Calculated properties

InMo3Se3 (P63/m, No. 176) / r²SCAN with spin–orbit coupling (remark: The undoped crystal's own electrons and holes change the coefficient by 10 μV/K or more up to 10²⁰ per cm³ at 300 K, up to 10²⁰ at 600 K and up to 10²⁰ at 900 K, and the second set's often at heavier doping and lower temperature too. Those values, of which some even have their sign reversed, hang on the overlap, and on giving electrons and holes the same relaxation time. r2SCAN can close a real gap. HSE06 gives these bands no gap) / thermopower S (undoped, a direction, 600 K): -51 μV/K / thermopower S (undoped, a direction, 900 K): -141 μV/K / intrinsic S_cc(300 K): 11 μV/K / intrinsic S_cc(600 K): 1 μV/K / intrinsic S_cc(900 K): -3 μV/K
Ag2GeTe3 (Cc, No. 9) / r²SCAN with spin–orbit coupling (remark: The undoped crystal's own electrons and holes change the coefficient by 10 μV/K or more up to 10¹⁹ per cm³ at 300 K, up to 10¹⁹ at 600 K and up to 10²⁰ at 900 K, and the second set's often at heavier doping and lower temperature too. Those values, of which some even have their sign reversed, hang on the gap, and on giving electrons and holes the same relaxation time. r2SCAN usually makes a gap too narrow. HSE06 gives these bands a gap of 0.27 eV) / intrinsic Seebeck coefficient along the direction of highest electrical conductivity at room temperature: -61 μV/K / intrinsic Seebeck coefficient along the direction of highest electrical conductivity at 600 K: -10 μV/K / intrinsic Seebeck coefficient along the direction of highest electrical conductivity at 900 K: -1 μV/K / thermopower S at room temperature (undoped, direction of second-highest electrical conductivity): -86 μV/K / thermopower S at 600 K (undoped, direction of second-highest electrical conductivity): -130 μV/K / thermopower S at 900 K (undoped, direction of second-highest electrical conductivity): -73 μV/K
Ba3Si4P6 (P21/m) / HSE06 with spin–orbit coupling / intrinsic Seebeck coefficient along the direction of highest electrical conductivity at 600 K: -749 μV/K / intrinsic Seebeck coefficient along the direction of highest electrical conductivity at 900 K: -606 μV/K / thermopower S at 600 K (undoped, direction of second-highest electrical conductivity): 630 μV/K / thermopower S at 900 K (undoped, direction of second-highest electrical conductivity): 501 μV/K / S (undoped, third-best conducting axis, 600 K): 334 μV/K / S (undoped, third-best conducting axis, 900 K): 162 μV/K
CuVO4 (Imma, No. 74) / r²SCAN with spin–orbit coupling (remark: The undoped crystal's own electrons and holes change the coefficient by 10 μV/K or more up to 10¹⁹ per cm³ at 600 K and up to 10²⁰ at 900 K, and the second set's often at heavier doping and lower temperature too. Those values hang on the gap, and on giving electrons and holes the same relaxation time. r2SCAN usually makes a gap too narrow. HSE06 gives these bands a gap of 1.88 eV) / intrinsic S_cc(300 K): 338 μV/K / intrinsic S_cc(600 K): 154 μV/K / intrinsic S_cc(900 K): 198 μV/K